Simulation summary

[r²SCAN] Ti₃C₂Sb [#194]: volume of the conventional unit cell (12 atoms) = 159.0 Å³, volume per atom = 13.25 Å³